formula  space group  case  method  remark  result
zinc-blende SiGe  F-43m  vacancy of Si next to interstitial O, an ordered alloy  r²SCAN  v_Si–O_i(0) can rearrange into a lower defect  E_b ((Vac_{Si}-O_{i})[0] formed from Vac_{Si}[0] + O_{i}[0], energy cost of separating the pair) 1.12 eV
monoclinic HfO2  -  Ba_{Hf}–Ta_{Hf} center  r²SCAN  -  E_b ((Ba_{Hf}-Ta_{Hf})[-] formed from Ba_{Hf}[2-] + Ta_{Hf}[+], energy cost of separating the pair) 0.62 eV; E_b ((Ba_{Hf}-Ta_{Hf})[2-] formed from Ba_{Hf}[2-] + Ta_{Hf}[0], energy cost of separating the pair) 0.26 eV; E_b ((Ba_{Hf}-Ta_{Hf})[3-] formed from Ba_{Hf}[2-] + Ta_{Hf}[-], energy cost of separating the pair) -0.14 eV
cubic In2O3  -  N_{O}–Ti_{In} center  PBE0  N_O–Ti_In(+5) may not be converged  E_b ((N_{O}-Ti_{In})[5+] formed from N_{O}[4+] + Ti_{In}[+], energy cost of separating the pair) -1.16 eV
ZnO  -  Ga_{Zn}–Li_{Zn} center  r²SCAN  Li_Zn probably holds its hole too weakly here  E_b ((Ga_{Zn}-Li_{Zn})[0] formed from Ga_{Zn}[+] + Li_{Zn}[-], energy cost of separating the pair) 0.52 eV
CdTe  -  Ga_{Cd}–P_{Te} center  r²SCAN  -  E_b ((Ga_{Cd}-P_{Te})[0] formed from Ga_{Cd}[+] + P_{Te}[-], energy cost of separating the pair) 0.59 eV
h-BN  P63/mmc  Be on B's site next to N on B's site  HSE06  -  E_b ((Be_{B}-N_{B})[+] formed from Be_{B}[0] + N_{B}[+], energy cost of separating the pair) 2.36 eV; E_b ((Be_{B}-N_{B})[0] formed from Be_{B}[-] + N_{B}[+], energy cost of separating the pair) 1.53 eV; E_b ((Be_{B}-N_{B})[-] formed from Be_{B}[-] + N_{B}[0], energy cost of separating the pair) 0.24 eV
hexagonal La2O3  P-3m1  vacancy of La next to interstitial H  PBE0  -  E_b ((Vac_{La}-H_{i})[2-] formed from Vac_{La}[3-] + H_{i}[+], energy cost of separating the pair) 1.40 eV; E_b ((Vac_{La}-H_{i})[4-] formed from Vac_{La}[3-] + H_{i}[-], energy cost of separating the pair) -0.18 eV
β-Si3N4  P63/m  C on Si's site next to Mg on Si's site  HSE06  -  E_b (Fermi energy at mid-gap, energy cost of separating the pair) 0.46 eV; E_b (neutral pair from neutral constituents, energy cost of separating the pair) 2.75 eV
rhombohedral LaAlO3  R-3c  Mg on Al's site next to a vacancy of O  HSE06  a level of Mg_Al–v_O may be missing  E_b (neutral pair from neutral constituents, energy cost of separating the pair) 3.95 eV
GaN  -  Al_{Ga}–S_{N} center  r²SCAN  -  E_b ((Al_{Ga}-S_{N})[+] formed from Al_{Ga}[0] + S_{N}[+], energy cost of separating the pair) -0.09 eV
zinc-blende ZnSe  F-43m  vacancy of Se next to interstitial H  r²SCAN  -  E_b ((Vac_{Se}-H_{i})[+] formed from Vac_{Se}[0] + H_{i}[+], energy cost of separating the pair) 2.19 eV; E_b ((Vac_{Se}-H_{i})[-] formed from Vac_{Se}[0] + H_{i}[-], energy cost of separating the pair) 1.61 eV
Si2N2O  Cmc21  B on Si's site next to P on Si's site  HSE06  -  E_b (Fermi energy at the valence band edge, energy cost of separating the pair) -0.04 eV; E_b (Fermi energy at mid-gap, energy cost of separating the pair) 1.07 eV; E_b (neutral pair from neutral constituents, energy cost of separating the pair) 5.38 eV
Si  -  As_{Si}–Ni_{i} center  HSE06  -  E_b ((As_{Si}-Ni_{i})[+] formed from As_{Si}[+] + Ni_{i}[0], energy cost of separating the pair) -0.13 eV
CaF2  Fm-3m  La on Ca's site next to interstitial F  HSE06  the host may rearrange around La_Ca–F_i(-1)  E_b ((La_{Ca}-F_{i})[-] formed from La_{Ca}[0] + F_{i}[-], energy cost of separating the pair) 0.44 eV
sphalerite (ZnS)  -  Ag_{Zn}–Vac_{Zn} center  HSE06  Ag_Zn–v_Zn can rearrange into a lower defect  E_b ((Ag_{Zn}-Vac_{Zn})[-] formed from Ag_{Zn}[-] + Vac_{Zn}[0], energy cost of separating the pair) 0.61 eV; E_b ((Ag_{Zn}-Vac_{Zn})[2-] formed from Ag_{Zn}[-] + Vac_{Zn}[-], energy cost of separating the pair) 0.10 eV; E_b ((Ag_{Zn}-Vac_{Zn})[3-] formed from Ag_{Zn}[-] + Vac_{Zn}[2-], energy cost of separating the pair) -0.91 eV
α-Al2O3  R-3c  C on O's site next to interstitial Cu  HSE06  a level of C_O–Cu_i may be missing  E_b ((C_{O}-Cu_{i})[+] formed from C_{O}[0] + Cu_{i}[+], energy cost of separating the pair) 1.75 eV; E_b ((C_{O}-Cu_{i})[0] formed from C_{O}[-] + Cu_{i}[+], energy cost of separating the pair) 1.92 eV; E_b ((C_{O}-Cu_{i})[-] formed from C_{O}[2-] + Cu_{i}[+], energy cost of separating the pair) 2.31 eV
diamond (C)  -  B_{C}–Si_{C} center  HSE06  -  E_b ((B_{C}-Si_{C})[+] formed from B_{C}[-] + Si_{C}[0] + 2 h⁺, energy cost of separating the pair) 0.65 eV; E_b ((B_{C}-Si_{C})[0] formed from B_{C}[-] + Si_{C}[0] + h⁺, energy cost of separating the pair) 0.30 eV; E_b ((B_{C}-Si_{C})[-] formed from B_{C}[-] + Si_{C}[0], energy cost of separating the pair) -1.20 eV
HfZrO4  Pc  Al on Hf's site next to Si on Hf's site, an ordered alloy  HSE06  -  E_b (Fermi energy at mid-gap, energy cost of separating the pair) 0.81 eV; E_b (neutral pair from neutral constituents, energy cost of separating the pair) 0.75 eV
alpha-SnO  P4/nmm  F on O's site next to Ga on Sn's site  HSE06  -  E_b ((F_{O}-Ga_{Sn})[2+] formed from F_{O}[+] + Ga_{Sn}[+], energy cost of separating the pair) 0.48 eV; E_b ((F_{O}-Ga_{Sn})[0] formed from F_{O}[+] + Ga_{Sn}[-], energy cost of separating the pair) 0.45 eV
β-Ga2O3  -  Be_{Ga}–Ti_{Ga} center  r²SCAN  -  E_b ((Be_{Ga}-Ti_{Ga})[+] formed from Be_{Ga}[0] + Ti_{Ga}[+], energy cost of separating the pair) 0.15 eV; E_b ((Be_{Ga}-Ti_{Ga})[0] formed from Be_{Ga}[-] + Ti_{Ga}[+], energy cost of separating the pair) 0.63 eV; E_b ((Be_{Ga}-Ti_{Ga})[-] formed from Be_{Ga}[-] + Ti_{Ga}[0], energy cost of separating the pair) 0.09 eV
rutile SnO2  P4_2/mnm, tetragonal  H_{i}–H_{i} center  HSE06  -  E_b ((H_{i}-H_{i})[2+] formed from H_{i}[+] + H_{i}[+], energy cost of separating the pair) -0.31 eV
2H-MoS2  P6_3/mmc, hexagonal  W_{Mo}–Vac_{Mo} center  HSE06  -  E_b (Fermi energy at the valence band edge, energy cost of separating the pair) -0.11 eV; E_b (Fermi energy at mid-gap, energy cost of separating the pair) -0.12 eV; E_b (neutral pair from neutral constituents, energy cost of separating the pair) -0.11 eV
GaAs  -  Be_{Ga}–In_{Ga} center  HSE06  -  E_b (Fermi energy at the valence band edge, energy cost of separating the pair) 0.03 eV; E_b (Fermi energy at mid-gap, energy cost of separating the pair) 0.03 eV; E_b (Fermi energy at the conduction band edge, energy cost of separating the pair) 0.03 eV; E_b (neutral pair from neutral constituents, energy cost of separating the pair) 0.03 eV
zircon-type HfSiO4  -  F_{O}–Y_{Hf} center  HSE06  -  E_b (Fermi energy at the valence band edge, energy cost of separating the pair) 0.33 eV; E_b (Fermi energy at mid-gap, energy cost of separating the pair) 0.62 eV; E_b (neutral pair from neutral constituents, energy cost of separating the pair) 6.53 eV